Calculated properties

compound & symmetry & functional & remark & result \\
\hline
WSi$_{2}$ & P6$_{3}$/mmc & HSE06+D3 & - & unit cell volume (Z = 2) 89.40 Å³ \\
Na$_{2}$AsPS$_{4}$ & P1 & PBEsol & - & unit cell volume 181.0 Å³; number of atoms in the cell 8; volume per atom 22.62 Å³ \\
Sc$_{2}$NbNi$_{9}$ & P4/mmm & r2SCAN & - & unit cell volume (12 atoms) 146.9 Å³ \\
TaGaSeCl4 & C2 & r²SCAN+rVV10 & - & unit cell volume (Z = 2) 366.5 Å³; volume per atom 26.18 Å³ \\
Sc$_{2}$MoC$_{2}$N & P6$_{3}$/mmc & r2SCAN & - & unit cell volume 133.9 Å³; number of formula units Z 2 \\
K3Rb3H4F2 & C2 & HISS & - & unit cell volume (24 atoms) 554.4 Å³ \\
In$_{2}$GaN$_{3}$ & P3m1 & GFN1-xTB (tight binding) & - & unit cell volume 94.10 Å³; number of formula units Z 1 \\
Pr$_{4}$Mg$_{3}$Ru$_{2}$ & P2/m & r2SCAN & - & unit cell volume 245.1 Å³; number of formula units Z 1 \\
Pb$_{2}$ZrTiO$_{6}$ & P4/mmm & r²SCAN+rVV10 & - & unit cell volume (10 atoms) 131.5 Å³ \\
Li2V2Se5S & P1 & PBEsol & doubtful: it relaxed to a cell whose proportions differ from the given one's by over 8% & unit cell volume (10 atoms) 235.6 Å³ \\
Cu$_{2}$B$_{2}$Te$_{3}$Se & C2 & r2SCAN & - & unit cell volume 326.6 Å³; number of formula units Z 2 \\
TiTaCN & P3m1 & revPBE & - & unit cell volume 42.56 Å³; number of formula units Z 1 \\
Mg2Y6GaSi3 & I4mm & PBEsol & - & unit cell volume (Z = 2) 546.8 Å³; volume per atom 22.79 Å³ \\
Mg3ZnSeTe3 & Cm & PET-OMat-S (machine-learned potential) & - & unit cell volume 502.1 Å³; number of formula units Z 2 \\
BeHg$_{5}$Te$_{6}$ & Cm & r2SCAN & - & unit cell volume 790.1 Å³; number of formula units Z 2 \\
SiC & P3m1 & r2SCAN & - & unit cell volume 103.3 Å³; number of formula units Z 5 \\
Rh$_{2}$O$_{3}$ & R-3c & r²SCAN+D3(BJ) & - & unit cell volume (hexagonal axes) 314.9 Å³; number of atoms in the cell 30 \\
MgAgBi & P4/nmm & r2SCAN & - & unit cell volume (6 atoms) 141.7 Å³ \\
InAl$_{2}$NAs$_{2}$ & P3m1 & PBEsol & - & unit cell volume 119.0 Å³; number of formula units Z 1; volume per atom 19.83 Å³ \\
Sr$_{2}$Sc$_{2}$Bi$_{2}$S & I4/mmm & PBEsol & - & unit cell volume (Z = 2) 398.7 Å³; volume per atom 28.48 Å³ \\
PbSnCdSe$_{3}$ & C2 & HSE06 & - & unit cell volume 319.7 Å³; number of formula units Z 2; volume per atom 26.65 Å³ \\
Tb$_{4}$O$_{4}$(O$_{2}$)Cl$_{2}$ & C2/m & HSE06 & - & unit cell volume 414.0 Å³; number of atoms in the cell 24 \\
CrB2 & Fd-3m & PBE & - & unit cell volume (Z = 8) 171.6 Å³; volume per atom 7.150 Å³ \\
BaAl$_{2}$GeO$_{6}$ & R-3 & r2SCAN & - & unit cell volume (hexagonal axes, 30 atoms) 394.0 Å³; volume per atom 13.13 Å³ \\